Simulation summary

HSE predicts that BaCN2 (R-3m) has a net magnetic moment of 0.00 μB/formula unit. LDA+U gives H2CrO2 (Cmc21) (remark: not the ground state) a net magnetic moment of 4.0 μB per formula unit. HSE gives TiAg$_8$ (I4/mmm) (remark: doubtful: the cell isn't fully relaxed; another spin order may be lower) a net magnetic moment per formula unit of 2.15 μB. r²SCAN gives TlHfTe$_2$ (R-3m) a magnetic moment of 0.00 μB/formula unit. r2SCAN+SOC gives Fe3Cu (I4/mmm) (remark: another spin order may be lower) a total spin moment of 8.45 μB per formula unit. r2SCAN+rVV10 gives CsHgPO4 (C2) a magnetic moment per formula unit of 0.00 μB. r2SCAN+U predicts that Cu2FeF6 (P-1) has a magnetic moment of 4.00 μB/formula unit. AM05 gives Mn2Fe2HfZrSi4 (C222) (remark: another spin order may be lower) a total magnetic moment of 7.55 μB per formula unit. r2SCAN+rVV10 predicts that CaC2As2 (P-1) has a magnetic moment per formula unit of 0.00 μB. HSE predicts that SrLa$_3$MgGaO$_8$ (Amm2) has a total spin moment of 0.00 μB/formula unit. r²SCAN predicts that TiNbN$_2$ (P-6m2) (remark: another spin order may be lower) has a total spin moment of 0.97 μB per formula unit. r²SCAN gives Y$_3$Cu$_7$Si$_4$ (C2/m) a net moment per formula unit of 0.00 μB. r2SCAN+U predicts that ScCrF$_6$ (R32) has a total spin moment of 0.00 μB/formula unit. vdW-DF-cx gives K$_2$PtSe$_2$ (Immm) a total spin moment of 0.00 μB/formula unit. r²SCAN gives Ti$_{10}$FeSb$_5$ (I422) a net magnetic moment of 0.00 μB/formula unit. N12 gives BaCaMnCoO$_5$ (I4/mmm) (remark: another spin order may be lower) a total spin moment per formula unit of 4.88 μB. r²SCAN predicts that MgAuGa (P4/nmm) has a net magnetic moment of 0.00 μB per formula unit. r2SCAN+U predicts that perovskite YFeO$_3$ has a net magnetic moment per formula unit of 0.00 μB. GGA-PBE predicts that C15 YFe$_2$ (Fd-3m) has a magnetic moment per formula unit of 3.17 μB. r2SCAN+U predicts that CaMn3V4O12 (C2/m) has a total magnetic moment of 19.0 μB per formula unit. SCAN+rVV10 predicts that FeF$_4$ (Cmmm) (remark: not the ground state) has a net moment of 0.00 μB/formula unit. r2SCAN+rVV10 predicts that CuCo2Se3 (P-3m1) has a total magnetic moment of 0.00 μB/formula unit. r2SCAN+U gives NiGaF$_5$ (C222$_1$) a total magnetic moment of 0.00 μB/formula unit. r2SCAN+rVV10 gives Fe$_3$Cd (Pm-3n) (remark: another spin order may be lower) a magnetic moment of 8.23 μB per formula unit.